formula, symmetry, system, theory, result
15R-silicon carbide, R3m, -0.8% biaxial strain in the (11-20) plane, HSE06, lowest optical phonon at the zone centre (negative if imaginary) 169.2 cm⁻¹
ordered Sn0.125Ge0.875, I-42m, -, r2SCAN, lowest optical phonon at the zone centre (negative if imaginary) 73.25 cm⁻¹
CuSbS, C2/m, at 3 GPa, AM05, lowest optical phonon at the zone centre (negative if imaginary) 40.62 cm⁻¹
Sb3Se2, R-3m, -2.4% biaxial strain in the (0001) plane, HSE06, lowest optical phonon at the zone centre (negative if imaginary) 32.12 cm⁻¹
cubic perovskite cesium magnesium chloride, -, at 1 GPa, BLYP, lowest optical phonon at the zone centre (negative if imaginary) 78.19 cm⁻¹; mean electronic relative permittivity 2.903; long-wavelength refractive index (mean over directions) 1.704; birefringence (extraordinary less ordinary index) 0.000
Co2RuAl3, P4/mmm, -, PBEsol, lowest optical phonon at the zone centre (negative if imaginary) 145.9 cm⁻¹
PtZnF6, R-3, -, r2SCAN, lowest optical phonon at the zone centre (negative if imaginary) 143.1 cm⁻¹; mean electronic relative permittivity 3.021; long-wavelength refractive index (mean over directions) 1.738; birefringence (extraordinary less ordinary index) 0.043
Ca2HgNSb, P4/mmm, -, PBEsol, lowest optical phonon at the zone centre (negative if imaginary) 37.87 cm⁻¹
YNbS4, I41/a, -, PBEsol, lowest optical phonon at the zone centre (negative if imaginary) 36.62 cm⁻¹
GaAl2B2N5, Cm, +5.4% shear strain between [001] and [010], r2SCAN, lowest optical phonon at the zone centre (negative if imaginary) 179.5 cm⁻¹
Sn2As2Te5, P-3m1, +2% biaxial strain in the (0001) plane, r2SCAN+rVV10, lowest optical phonon at the zone centre (negative if imaginary) -60.06 cm⁻¹
CsH2N, Cm, "+2% biaxial strain in the (100) plane, other dimensions held", r2SCAN, lowest optical phonon at the zone centre (negative if imaginary) 43.16 cm⁻¹; mean electronic relative permittivity 2.628; long-wavelength refractive index (mean over directions) 1.621
MnFeZnAl3, I4/mmm, on the lattice of MnFeAgAl3, PBEsol, lowest optical phonon at the zone centre (negative if imaginary) 90.43 cm⁻¹
Al2AsBi, I-42d, -, r2SCAN, lowest optical phonon at the zone centre (negative if imaginary) 61.85 cm⁻¹; mean lattice thermal conductivity at 300 K 19.20 W/(m K); lattice thermal conductivity across the c axis at 300 K 19.96 W/(m K); lattice thermal conductivity along the c axis at 300 K 17.69 W/(m K); mean lattice thermal conductivity at 300 K with a single isotope of each element 19.20 W/(m K)
V2Se, P4/nmm, on the lattice of V2Te, rVV10, lowest optical phonon at the zone centre (negative if imaginary) 20.99 cm⁻¹
SrCuP, P63/mmc, -, PBEsol, lowest optical phonon at the zone centre (negative if imaginary) 97.82 cm⁻¹
ZrNb5, Cmmm, at 7.5 GPa, MACE-MPA-0 (machine-learned potential), lowest optical phonon at the zone centre (negative if imaginary) 94.64 cm⁻¹
ZrNiCuAl, F-43m, -, MACE-MPA-0 (machine-learned potential), lowest optical phonon at the zone centre (negative if imaginary) 120.6 cm⁻¹
ZrSn2S3Se3, P3m1, -0.5% biaxial strain in the (0001) plane, PET-OMat-S+D3(BJ) (machine-learned potential), lowest optical phonon at the zone centre (negative if imaginary) 20.22 cm⁻¹
W2SeS2Te, Cm, +1% uniaxial strain along [001], rVV10, lowest optical phonon at the zone centre (negative if imaginary) 19.89 cm⁻¹
CaNiAuSi2, I-4m2, -, PBEsol, lowest optical phonon at the zone centre (negative if imaginary) 91.61 cm⁻¹
Rb4H4TeS3, Cm, -, r2SCAN, lowest optical phonon at the zone centre (negative if imaginary) 31.63 cm⁻¹
Cd2Al2Se3Te2, P-3m1, on the lattice of Mg2Al2Se3Te2, HSE06+D3, lowest optical phonon at the zone centre (negative if imaginary) 29.61 cm⁻¹
TiFe, Cmmm, on the lattice of MnFe, MACE-MPA-0 (machine-learned potential), lowest optical phonon at the zone centre (negative if imaginary) 112.9 cm⁻¹